At the r²SCAN level, BaPd2In5 (Immm) shows a volume of the unit cell (Z = 2) of 391.4 Å³. According to MS1, TaFeAs (P-62m) (remark: doubtful: it relaxed to a cell whose proportions differ from the given one's by over 8%) has a cell volume V of 126.7 Å³ and a number of formula units Z of 3. According to r²SCAN+D4, Sc2CBr2 (R-3m) has a unit cell volume (hexagonal axes) of 300.8 Å³, a number of formula units Z of 3 and a volume per atom of 20.05 Å³. At the r²SCAN+D3(BJ) level, Cs2Cd2OSe2 (C2/m) shows a cell volume (14 atoms) of 405.0 Å³. According to r²SCAN, germanium diselenide (GeSe2) (I-42d) has a unit-cell volume (12 atoms) of 338.4 Å³. According to r²SCAN, ZrCrB4 (Cmmm) has a unit cell volume (Z = 4) of 217.2 Å³ and a volume per atom of 9.050 Å³. According to PET-MAD-S 1.6 (machine-learned potential), pentacopper silicide (Cu5Si) (Amm2) has a unit cell volume (12 atoms) of 139.2 Å³ and a volume per atom of 11.60 Å³. At the PBE level, zinc(II) oxide (ZnO) shows a unit cell volume (4 atoms) of 49.62 Å³. At the PBE level, Mn3Pd20P6 (Fm-3m) shows a unit cell volume (116 atoms) of 1760 Å³. At the r²SCAN level, AcPd2In (Pnma) shows a unit cell volume of 374.4 Å³ and a number of atoms in the cell of 16. At the PBEsol level, BeZnSi2As4 (I-4) shows a unit cell volume (16 atoms) of 321.3 Å³ and a volume per atom of 20.08 Å³. At the PBEsol level, RbCoO6Br (P312) shows a volume of the conventional unit cell (9 atoms) of 128.9 Å³. According to r²SCAN, HfZr2N3 (P21/m) has a unit-cell volume of 142.9 Å³, a number of atoms in the cell of 12 and a volume per atom of 11.91 Å³. At the r²SCAN level, ScNbRu2 (F-43m) shows a volume of the unit cell of 254.7 Å³ and a number of formula units Z of 4. At the r²SCAN level, NaLi2Rh3Te6 (R-3) shows a cell volume (hexagonal axes, 36 atoms) of 842.2 Å³. At the r²SCAN level, ZrAu (P4mm) shows a unit cell volume (Z = 3) of 120.1 Å³ and a volume per atom of 20.01 Å³. According to PET-OMAD-S (machine-learned potential), Si2Te3S (C2) (remark: doubtful: it relaxed to a cell whose proportions differ from the given one's by over 8%) has a volume of the unit cell of 351.2 Å³ and a number of formula units Z of 2. At the PBEsol level, WTiC2 (P-6m2) shows a cell volume of 41.40 Å³ and a number of atoms in the cell of 4. At the HSE06 level, Li2NiPtO4 (P2/m) shows a unit cell volume of 74.40 Å³ and a number of atoms in the cell of 8. At the r²SCAN level, La3HfN4 (P2/c) shows a volume of the unit cell of 262.1 Å³, a number of formula units Z of 2 and a volume per atom of 16.38 Å³. At the HSE06 level, IrNiSb (P4/nmm) shows a unit-cell volume of 91.17 Å³, a number of formula units Z of 2 and a volume per atom of 15.20 Å³. At the MACE-MPA-0 (machine-learned potential) level, La2ScNb (Pmm2) (remark: doubtful: it relaxed to a cell whose proportions differ from the given one's by over 8%) shows a conventional cell volume (Z = 1) of 107.5 Å³. At the r²SCAN+rVV10 level, BiGaZrO5 (Pbam) shows a unit cell volume of 411.2 Å³ and a number of atoms in the cell of 32. According to r²SCAN, GeSi3C3Sn (P3m1) has a unit cell volume (8 atoms) of 112.7 Å³ and a volume per atom of 14.09 Å³.